WC gives RuO2 (space group C2/m) (+1% biaxial strain in the (001) plane) an electronic density of states near the Fermi level (within about 0.2 eV) of 0.559 states/eV per atom.